Computed values

## In3ScAl2N6 (P31m)
DFT (PBEsol) results
unit cell volume: 161.8 Å³
number of formula units Z: 1

## Cu2CdSiTe4 (Ama2)
DFT (PBEsol) results
unit cell volume (Z = 4): 877.1 Å³

## LiAl2 (Fm-3m)
DFT (r2SCAN) results
unit cell volume: 210.7 Å³
number of atoms in the cell: 12

## NbCl4 (C2/m)
r²SCAN+rVV10 results
unit cell volume (20 atoms): 486.0 Å³

## ordered Sn0.5Ge0.25Si0.25 (P-3m1)
DFT (r2SCAN) results
volume of the conventional unit cell: 223.9 Å³
number of atoms in the cell: 8

## Rb2BeO2 (I4/mmm)
DFT (PBEsol) results
conventional cell volume: 203.5 Å³
number of formula units Z: 2

## LiTaN2 (R-3m)
r²SCAN+rVV10 results
cell volume V (hexagonal axes, 12 atoms): 123.6 Å³
volume per atom: 10.30 Å³

## Nb2AuC (R3m)
hybrid DFT (HSE06) results
cell volume (hexagonal axes, Z = 3): 177.5 Å³
volume per atom: 14.79 Å³

## Ac6BiO12 (R-3)
DFT (r2SCAN) results
cell volume V (hexagonal axes): 1037 Å³
number of atoms in the cell: 57
volume per atom: 18.19 Å³

## Cs2SnBrCl2I3 (Cm)
DFT (PBE) results
unit-cell volume (18 atoms): 779.4 Å³

## Sc2ZnSn (P4/mmm)
SevenNet-l3i5 (machine-learned potential) results
remark: doubtful: it relaxed to a cell whose proportions differ from the given one's by over 8%
volume of the conventional unit cell (4 atoms): 83.25 Å³
volume per atom: 20.81 Å³

## SrAgSn4 (P21/m)
DFT (r2SCAN) results
unit cell volume: 328.6 Å³
number of atoms in the cell: 12

## InGaPAs (R3m)
DFT (PBE) results
unit cell volume (hexagonal axes, 12 atoms): 301.7 Å³
volume per atom: 25.14 Å³

## Hf4NbWN6 (Amm2)
hybrid DFT (HSE06) results
volume of the conventional unit cell (24 atoms): 266.1 Å³
volume per atom: 11.09 Å³

## Fe2Zn5 (P4/mbm)
DFT (r2SCAN) results
conventional cell volume (14 atoms): 194.2 Å³
volume per atom: 13.87 Å³

## ordered Mg0.5Cd0.5Se (P3m1)
DFT (PBE) results
unit cell volume (4 atoms): 112.9 Å³